## Ca2Pd4GaSn3 (space group P-4m2)
r2SCAN meta-GGA results
ΔE_hull: 41 meV/atom
cohesion energy: 4.02 eV/atom
electronic DOS g(EF): 0.51 per eV per atom
bare linear specific-heat coefficient γb: 12.0 mJ/(mol K²)
theoretical density: 7.22 g cm⁻³
formation energy per atom including spin-orbit coupling: -0.696 eV/atom

## ZrNiGe (space group Pnma)
PBEsol+DMFT results
linear specific heat coefficient γ: 1.761 mJ/(mol K²)

## V8N (space group Fm-3m)
PBEsol+DMFT results
linear specific heat coefficient γ: 47.403 mJ/(mol K²)

## Y2Ni4GaSn3 (space group P-4m2)
r2SCAN meta-GGA results
ΔE_hull: 24 meV/atom
cohesion energy: 4.48 eV/atom
electronic DOS g(EF): 0.59 per eV per atom
bare linear specific-heat coefficient γb: 13.9 mJ/(mol K²)
theoretical density: 7.61 g cm⁻³
formation energy per atom including spin-orbit coupling: -0.530 eV/atom

## NaAg3HfSe4 (space group P-43m)
r²SCAN+rVV10 results
Cv(50 K): 101.7 J/(mol K)
Cv(100 K): 169.2 J/(mol K)
Cv(200 K): 207.0 J/(mol K)
Cv(298 K): 216.0 J/(mol K)
Cv(600 K): 222.3 J/(mol K)
Cv(1000 K): 224.1 J/(mol K)

## Sc6FeAl2 (space group P-62m)
r2SCAN meta-GGA results
ΔE_hull: 73 meV/atom
cohesion energy: 4.22 eV/atom
electronic DOS g(EF): 0.78 per eV per atom
bare linear specific-heat coefficient γb: 16.56 mJ/(mol K²)
theoretical density: 3.30 g cm⁻³

## Sr2RhTiO6 (space group Fm-3m)
r2SCAN meta-GGA results
ΔE_hull: 0.0 meV/atom
cohesion energy: 5.74 eV/atom
electronic DOS g(EF): 0.28 per eV per atom
bare linear specific-heat coefficient γb: 6.6 mJ/(mol K²)
theoretical density: 5.86 g cm⁻³

## double perovskite Ca2LuNbO6
r2SCAN meta-GGA results
Cv(50 K): 31 J/(mol K)
Cv(100 K): 87 J/(mol K)
Cv(200 K): 163 J/(mol K)
Cv(298 K): 200 J/(mol K)
Cv(600 K): 234 J/(mol K)
Cv(1000 K): 244 J/(mol K)

## Sr2ZnPtO6 (space group C2/m)
r2SCAN meta-GGA results
ΔE_hull: 34 meV/atom
cohesion energy: 4.58 eV/atom
electronic DOS g(EF): 0.37 per eV per atom
bare linear specific-heat coefficient γb: 8.6 mJ/(mol K²)
theoretical density: 7.11 g cm⁻³
formation energy per atom including spin-orbit coupling: -1.823 eV/atom

## TaZn12 (space group I4/mmm)
r2SCAN meta-GGA results
ΔE_hull: 63 meV/atom
cohesion energy: 1.95 eV/atom
electronic DOS g(EF): 0.21 per eV per atom
bare linear specific-heat coefficient γb: 6.6 mJ/(mol K²)
theoretical density: 8.72 g cm⁻³
formation energy per atom including spin-orbit coupling: 0.026 eV/atom

## GaAlTeO6 (space group P4_2nm)
r2SCAN meta-GGA results
Cv(50 K): 9.9 J/(mol K)
Cv(100 K): 44.1 J/(mol K)
Cv(200 K): 110.7 J/(mol K)
Cv(298 K): 153.0 J/(mol K)
Cv(600 K): 201.6 J/(mol K)
Cv(1000 K): 216.0 J/(mol K)

## Ga2Si2O7 (space group C2/c)
a learned potential, quasi-harmonic to first order, at constant pressure, on a structure that the potential relaxed and DFT didn't results
heat capacity at constant pressure at 300 K by a learned potential: 177 J/(mol K)